| formula | symmetry | case | theory | result |
|---|---|---|---|---|
| La2Zn3Al | Cm | - | PET-OMAD-S (machine-learned potential) | lowest zone-center optical phonon frequency (negative if imaginary) 63.41 cm-1 |
| In4S4TeSe | #44 | - | DFT (PBEsol) | lowest zone-center optical phonon frequency (negative if imaginary) 32.75 cm-1; ε∞ (isotropic average) 5.631; n∞ (orientational average) 2.373 |
| Sn2Si3 | #8 | at the lattice parameters of Ge2Si3 | r2SCAN meta-GGA | lowest zone-center optical phonon frequency (negative if imaginary) -33.45 cm-1 |
| LuNbO4 | #125 | - | r2SCAN meta-GGA | lowest zone-center optical phonon frequency (negative if imaginary) 88.53 cm-1; ε∞ (isotropic average) 4.725; n∞ (orientational average) 2.174; birefringence (ne − no) 0.062 |
| SrPbCu2O2S2 | #156 | - | rVV10 | lowest zone-center optical phonon frequency (negative if imaginary) 39.78 cm-1 |
| BaLaAuS3 | Cmcm | - | SevenNet-l3i5 (machine-learned potential) | lowest zone-center optical phonon frequency (negative if imaginary) -50.06 cm-1 |
| CrB-type YGe | #63 | under biaxial strain of -1.6% in the (001) plane | HSE06 hybrid DFT | lowest zone-center optical phonon frequency (negative if imaginary) 116.3 cm-1 |
| WC-type MoN | P-6m2 | - | PET-OMAD-S (machine-learned potential) | lowest zone-center optical phonon frequency (negative if imaginary) 479.4 cm-1 |
| LiAu2SbS4 | #82 | at the lattice parameters of LiAg2SbS4 | r2SCAN meta-GGA | lowest zone-center optical phonon frequency (negative if imaginary) -37.71 cm-1 |
| FeAgO4 | #82 | - | DFT (PBEsol) | lowest zone-center optical phonon frequency (negative if imaginary) 102.4 cm-1 |
| β-SrGeP2O8 | - | -0.5% axial strain in the [010] direction | DFT (PBEsol) | lowest zone-center optical phonon frequency (negative if imaginary) 40.35 cm-1; ε∞ (isotropic average) 3.011; n∞ (orientational average) 1.735 |
| TaW3Mo4 | Pmmm | +1.5% biaxial strain in the (100) plane, other dimensions held | r2SCAN meta-GGA | lowest zone-center optical phonon frequency (negative if imaginary) 95.77 cm-1 |
| TiSiC2 | #8 | - | PET-OMAD-S (machine-learned potential) | lowest zone-center optical phonon frequency (negative if imaginary) 158.5 cm-1 |
| In3AlP3Sb | #8 | - | DFT (PBEsol) | lowest zone-center optical phonon frequency (negative if imaginary) 34.53 cm-1 |
| Ti4AgInN2 | #187 | - | PET-OMat-S (machine-learned potential) | lowest zone-center optical phonon frequency (negative if imaginary) 64.61 cm-1 |
| ilmenite-type MgSiO3 | - | - | HSE06 hybrid DFT | lowest zone-center optical phonon frequency (negative if imaginary) 286.6 cm-1 |
| TiV2TaC4 | Pmm2 | - | DFT (PBEsol) | lowest zone-center optical phonon frequency (negative if imaginary) 142.0 cm-1 |
| YZrSb | P4/nmm | - | HSE06 hybrid DFT | lowest zone-center optical phonon frequency (negative if imaginary) 91.18 cm-1 |
| B19 MoIr | #51 | -1% axial strain in the [001] direction | HSE06 hybrid DFT | lowest zone-center optical phonon frequency (negative if imaginary) -44.72 cm-1 |
| BaPtInSn2 | #44 | - | rev-vdW-DF2 | lowest zone-center optical phonon frequency (negative if imaginary) 40.07 cm-1 |
| Sc4FeBi | #15 | - | SevenNet-l3i5 (machine-learned potential) | lowest zone-center optical phonon frequency (negative if imaginary) 48.75 cm-1 |
| AgGeP | #160 | at the lattice parameters of AgSiP | PET-OMat-S+D3(BJ) (machine-learned potential) | lowest zone-center optical phonon frequency (negative if imaginary) 45.72 cm-1 |
| InGaPSb | #25 | - | r2SCAN meta-GGA | lowest zone-center optical phonon frequency (negative if imaginary) 33.40 cm-1 |
| Ag3SO4F | #215 | -3% axial strain in the [110] direction | SevenNet-l3i5 (machine-learned potential) | lowest zone-center optical phonon frequency (negative if imaginary) 33.82 cm-1 |
| BaSrZnAs2 | #36 | - | HSE06 hybrid DFT | lowest zone-center optical phonon frequency (negative if imaginary) 60.52 cm-1 |
| LiYSeTe | #156 | - | PET-MAD-S 1.6 (machine-learned potential) | lowest zone-center optical phonon frequency (negative if imaginary) 86.74 cm-1; average lattice thermal conductivity at 300 K 6.605 W m⁻¹ K⁻¹; κL (⊥ c, 300 K) 8.060 W m⁻¹ K⁻¹; c-axis lattice thermal conductivity at 300 K 3.695 W m⁻¹ K⁻¹; isotopically pure lattice thermal conductivity κ_pure at 300 K, averaged over x, y and z 6.751 W m⁻¹ K⁻¹ |
| CS14 | #166 | - | rVV10 | lowest zone-center optical phonon frequency (negative if imaginary) 34.91 cm-1 |
| CrB4 | #71 | under biaxial strain of -1.6% in the (001) plane | r2SCAN meta-GGA | lowest zone-center optical phonon frequency (negative if imaginary) 423.8 cm-1 |
| Rb2CaMgAs2 | #115 | - | SOGGA | lowest zone-center optical phonon frequency (negative if imaginary) 63.55 cm-1 |
| Hg2Zn3S3Se2 | #160 | - | r2SCAN meta-GGA | lowest zone-center optical phonon frequency (negative if imaginary) 18.15 cm-1 |
| Sn4ZnPbS2Te4 | #8 | - | PET-OMat-S (machine-learned potential) | lowest zone-center optical phonon frequency (negative if imaginary) 29.98 cm-1 |
| K4CdBi2 | #166 | - | DFT (PBEsol) | lowest zone-center optical phonon frequency (negative if imaginary) 19.38 cm-1 |